First-principles data

At the HSE06+SOC level, p-type carriers in 1:2 ordered perovskite barium magnesium tantalate shows a Seebeck coefficient at 300 K and a carrier concentration of 1e+18 cm⁻³ of 739 μV/K, a Seebeck coefficient at 300 K and a carrier concentration of 1e+19 cm⁻³ of 541 μV/K, a Seebeck coefficient at 300 K and a carrier concentration of 1e+20 cm⁻³ of 344 μV/K and a Seebeck coefficient at 300 K and a carrier concentration of 1e+21 cm⁻³ of 158 μV/K. At the r2SCAN+SOC level, conduction-band electrons in rhombohedral BiScS₃ in R3c, no. 161 (remark: The undoped crystal's own electrons and holes change the coefficient by 10 μV/K or more up to 10¹⁸ per cm³ at 900 K, and the second set's often at heavier doping and lower temperature too. Those values hang on the gap, and on giving electrons and holes the same relaxation time. r2SCAN usually makes a gap too narrow. HSE06 gives these bands a gap of 1.61 eV) shows a Seebeck coefficient at 300 K and a carrier concentration of 1e+18 cm⁻³ of -532 μV/K, a Seebeck coefficient at 300 K and a carrier concentration of 1e+19 cm⁻³ of -334 μV/K, a Seebeck coefficient at 300 K and a carrier concentration of 1e+20 cm⁻³ of -144 μV/K and a Seebeck coefficient at 300 K and a carrier concentration of 1e+21 cm⁻³ of -54 μV/K. At the r2SCAN+SOC level, electrons in La6BO6N3 in Cmcm shows a Seebeck coefficient at 300 K and a carrier concentration of 1e+18 cm⁻³ of -476 μV/K, a Seebeck coefficient at 300 K and a carrier concentration of 1e+19 cm⁻³ of -280 μV/K and a Seebeck coefficient at 300 K and a carrier concentration of 1e+20 cm⁻³ of -102 μV/K. At the HSE06+SOC level, electrons in MgCuP in Pnma shows a Seebeck coefficient at 300 K and a carrier concentration of 1e+18 cm⁻³ of -403 μV/K, a Seebeck coefficient at 300 K and a carrier concentration of 1e+19 cm⁻³ of -212 μV/K and a Seebeck coefficient at 300 K and a carrier concentration of 1e+20 cm⁻³ of -67 μV/K. According to HSE06+SOC, conduction-band electrons in monoclinic sodium hexathiohypodiphosphate (Na₄P₂S₆) in C2/m, no. 12 has a Seebeck coefficient at 300 K and a carrier concentration of 1e+18 cm⁻³ of -449 μV/K, a Seebeck coefficient at 300 K and a carrier concentration of 1e+19 cm⁻³ of -256 μV/K, a Seebeck coefficient at 300 K and a carrier concentration of 1e+20 cm⁻³ of -101 μV/K and a Seebeck coefficient at 300 K and a carrier concentration of 1e+21 cm⁻³ of -36 μV/K. According to r2SCAN+SOC, p-type carriers in triclinic PbC₁₂N₄H₁₀Cl₂ in P-1, no. 2 has a Seebeck coefficient at 300 K and a carrier concentration of 1e+18 cm⁻³ of 698 μV/K, a Seebeck coefficient at 300 K and a carrier concentration of 1e+19 cm⁻³ of 500 μV/K, a Seebeck coefficient at 300 K and a carrier concentration of 1e+20 cm⁻³ of 301 μV/K and a Seebeck coefficient at 300 K and a carrier concentration of 1e+21 cm⁻³ of 103 μV/K. At the r2SCAN+SOC level, holes in RbBiS2 in R-3m (remark: The undoped crystal's own electrons and holes change the coefficient by 10 μV/K or more up to 10¹⁸ per cm³ at 900 K, and the second set's often at heavier doping and lower temperature too. Those values hang on the gap, and on giving electrons and holes the same relaxation time. r2SCAN usually makes a gap too narrow. HSE06 gives these bands a gap of 1.49 eV) shows a Seebeck coefficient at 300 K and a carrier concentration of 1e+18 cm⁻³ of 776 μV/K, a Seebeck coefficient at 300 K and a carrier concentration of 1e+19 cm⁻³ of 578 μV/K, a Seebeck coefficient at 300 K and a carrier concentration of 1e+20 cm⁻³ of 380 μV/K and a Seebeck coefficient at 300 K and a carrier concentration of 1e+21 cm⁻³ of 186 μV/K. At the HSE06+SOC level, holes in Zn3InAlO6 in R3m shows a Seebeck coefficient at 300 K and a carrier concentration of 1e+18 cm⁻³ of 637 μV/K, a Seebeck coefficient at 300 K and a carrier concentration of 1e+19 cm⁻³ of 439 μV/K, a Seebeck coefficient at 300 K and a carrier concentration of 1e+20 cm⁻³ of 241 μV/K and a Seebeck coefficient at 300 K and a carrier concentration of 1e+21 cm⁻³ of 58 μV/K. According to r2SCAN+SOC, conduction-band electrons in cubic NaPt₃O₄ in Pm-3n, no. 223 (remark: The undoped crystal's own electrons and holes change the coefficient by 10 μV/K or more up to 10²¹ per cm³ at 300 K, up to 10²¹ at 600 K and up to 10²¹ at 900 K, and the second set's often at heavier doping and lower temperature too. Those values, of which some even have their sign reversed, hang on the overlap, and on giving electrons and holes the same relaxation time. r2SCAN can close a real gap) has a Seebeck coefficient at 300 K and a carrier concentration of 1e+18 cm⁻³ of 4 μV/K, a Seebeck coefficient at 300 K and a carrier concentration of 1e+19 cm⁻³ of 4 μV/K, a Seebeck coefficient at 300 K and a carrier concentration of 1e+20 cm⁻³ of 5 μV/K and a Seebeck coefficient at 300 K and a carrier concentration of 1e+21 cm⁻³ of 7 μV/K. According to HSE06+SOC, p-type carriers in minium (red lead) has a Seebeck coefficient at 300 K and a carrier concentration of 1e+18 cm⁻³ of 642 μV/K, a Seebeck coefficient at 300 K and a carrier concentration of 1e+19 cm⁻³ of 444 μV/K, a Seebeck coefficient at 300 K and a carrier concentration of 1e+20 cm⁻³ of 254 μV/K and a Seebeck coefficient at 300 K and a carrier concentration of 1e+21 cm⁻³ of 91 μV/K. According to HSE06+SOC, conduction-band electrons in cubic silver iodide (AgI) in F-43m, no. 216 has a Seebeck coefficient at 300 K and a carrier concentration of 1e+18 cm⁻³ of -295 μV/K, a Seebeck coefficient at 300 K and a carrier concentration of 1e+19 cm⁻³ of -122 μV/K and a Seebeck coefficient at 300 K and a carrier concentration of 1e+20 cm⁻³ of -33 μV/K. At the HSE06+SOC level, electrons in ScAlN2 in Pmc21 shows a Seebeck coefficient at 300 K and a carrier concentration of 1e+18 cm⁻³ of -530 μV/K, a Seebeck coefficient at 300 K and a carrier concentration of 1e+19 cm⁻³ of -342 μV/K, a Seebeck coefficient at 300 K and a carrier concentration of 1e+20 cm⁻³ of -181 μV/K and a Seebeck coefficient at 300 K and a carrier concentration of 1e+21 cm⁻³ of -61 μV/K. According to HSE06+SOC, conduction-band electrons in cubic Pt₃Ga₇ in Im-3m, no. 229 has a Seebeck coefficient at 300 K and a carrier concentration of 1e+18 cm⁻³ of -1 μV/K, a Seebeck coefficient at 300 K and a carrier concentration of 1e+19 cm⁻³ of -1 μV/K, a Seebeck coefficient at 300 K and a carrier concentration of 1e+20 cm⁻³ of -1 μV/K and a Seebeck coefficient at 300 K and a carrier concentration of 1e+21 cm⁻³ of 2 μV/K. According to HSE06+SOC, conduction-band electrons in monoclinic TiGe₂O₆ in C2/c, no. 15 has a Seebeck coefficient at 300 K and a carrier concentration of 1e+18 cm⁻³ of -633 μV/K, a Seebeck coefficient at 300 K and a carrier concentration of 1e+19 cm⁻³ of -436 μV/K, a Seebeck coefficient at 300 K and a carrier concentration of 1e+20 cm⁻³ of -243 μV/K and a Seebeck coefficient at 300 K and a carrier concentration of 1e+21 cm⁻³ of -86 μV/K. According to HSE06+SOC, conduction-band electrons in triclinic Ba₃Ga₄O₉ in P-1, no. 2 has a Seebeck coefficient at 300 K and a carrier concentration of 1e+18 cm⁻³ of -371 μV/K, a Seebeck coefficient at 300 K and a carrier concentration of 1e+19 cm⁻³ of -184 μV/K and a Seebeck coefficient at 300 K and a carrier concentration of 1e+20 cm⁻³ of -54 μV/K. According to HSE06+SOC, conduction-band electrons in triclinic C₈H₅N₄NaO₄ in P-1, no. 2 (remark: The electrons are so heavy that they may hop rather than move in bands, which the calculation assumes) has a Seebeck coefficient at 300 K and a carrier concentration of 1e+18 cm⁻³ of -666 μV/K, a Seebeck coefficient at 300 K and a carrier concentration of 1e+19 cm⁻³ of -468 μV/K, a Seebeck coefficient at 300 K and a carrier concentration of 1e+20 cm⁻³ of -272 μV/K and a Seebeck coefficient at 300 K and a carrier concentration of 1e+21 cm⁻³ of -90 μV/K.